Cr2WMoN4 in P3m1 was studied in GGA-PBE, where its cell volume V (8 atoms) equals 73.95 Å³.

Within PET-OMAD-S (machine-learned potential), TiVRu2 in P4/mmm is found to have a cell volume V (Z = 1) of 54.37 Å³.

Within rMS-RPBEl, Rb2NaCoH6 in P-3m1 is found to have a cell volume V of 182.1 Å³ and a number of atoms in the cell of 10.

TiMo3 in Cmmm was studied in GGA-PBEsol, where its cell volume V equals 122.9 Å³, its number of atoms in the cell equals 8 and its volume per atom equals 15.36 Å³.

CsBaAs in P-62m was studied in HSE, where its cell volume V (9 atoms) equals 359.1 Å³.

Mg3CdZn2Te6 in P3m1 was studied in MACE-MPA-0+D3(BJ) (machine-learned potential), where its cell volume V equals 384.0 Å³ and its number of atoms in the cell equals 12.

W2Cr in Cmcm was studied in MACE-MPA-0 (machine-learned potential), where its cell volume V (12 atoms) equals 176.0 Å³.

manganese silicon nitride (MnSiN2) in P6_3/mmc was studied in rMS-RPBEl (remark: not the ground state), where its cell volume V equals 81.26 Å³ and its number of formula units Z equals 2.

Ag2In in R3m was studied in MACE-MPA-0 (machine-learned potential), where its cell volume V (hexagonal axes, Z = 3) equals 181.5 Å³.

Within MACE-MPA-0 (machine-learned potential), Ru3Ag in Cmmm is found to have a cell volume V of 116.5 Å³ and a number of formula units Z of 2.

Within r²SCAN, MoMn2Si in Fm-3m is found to have a cell volume V of 189.7 Å³ and a number of formula units Z of 4.

Zr3RhNi2Ga3 in P-62m was studied in r²SCAN, where its cell volume V (9 atoms) equals 144.5 Å³.

Within r²SCAN+rVV10, CaIn3Bi2 in C2/c is found to have a cell volume V (Z = 4) of 689.3 Å³ and a volume per atom of 28.72 Å³.

Within GGA-PBEsol, Ti5Si in Cmmm (remark: doubtful: it relaxed to a cell whose proportions differ from the given one's by over 8%) is found to have a cell volume V of 187.0 Å³ and a number of atoms in the cell of 12.

BaCaCd4Sb4 in P2/m was studied in GGA-PBE, where its cell volume V (10 atoms) equals 314.7 Å³.

Within r²SCAN+rVV10, Ba7Cd2Te8 in R-3m is found to have a cell volume V (hexagonal axes, 51 atoms) of 2100 Å³.

Within optB88-vdW, Mg2HgZnS4 in P-4m2 is found to have a cell volume V (8 atoms) of 184.5 Å³.

TaCu3 in Fm-3m was studied in rSCAN, where its cell volume V equals 208.6 Å³ and its number of formula units Z equals 4.

Within HSE, CoNi3 in I4/mmm is found to have a cell volume V of 178.4 Å³ and a number of formula units Z of 4.

hexagonal close-packed aluminum was studied in GGA-PBEsol, where its cell volume V equals 32.61 Å³ and its number of atoms in the cell equals 2.

Within r²SCAN+rVV10, Ca2Sc3Bi4 in P2_1/c is found to have a cell volume V of 493.4 Å³ and a number of formula units Z of 2.

Pd4S in P-421c was studied in HISS, where its cell volume V equals 148.3 Å³ and its number of atoms in the cell equals 10.

SrCaTa2Nb2O12 in P-3 was studied in r²SCANh, where its cell volume V equals 248.0 Å³ and its number of atoms in the cell equals 18.

Ca3AuTl in I4mm was studied in r²SCAN, where its cell volume V equals 292.9 Å³ and its number of atoms in the cell equals 10.